Simulation summary

r²SCAN run on trigonal Li2ZrF6 finished: energy spacing of the two uppermost valence bands = 0.00 eV
r²SCAN run on Ca2OsO6 (P42/mnm) finished: energy spacing of the two uppermost valence bands = 0.09 eV
r2SCAN+rVV10 run on orthorhombic Rb2NaGaSb2 (No. 72) finished: energy spacing of the two uppermost valence bands = 0.06 eV
r2SCAN+rVV10 run on rhombohedral Ti3TeS8 (No. 166) finished: energy spacing of the two uppermost valence bands = 0.40 eV
r2SCAN+rVV10 run on tetragonal YBiO2I2 (No. 99) finished: energy spacing of the two uppermost valence bands = 0.43 eV
r²SCAN run on abhurite (Sn21O6(OH)14Cl16) finished: energy spacing of the two uppermost valence bands = 0.00 eV
r2SCAN+rVV10 run on NiH6I2 (C2/m) finished: energy spacing of the two uppermost valence bands = 0.00 eV
r2SCAN+rVV10 run on triclinic (H3O)C2O2Cl3·5H2O (No. 2) finished: energy spacing of the two uppermost valence bands = 0.00 eV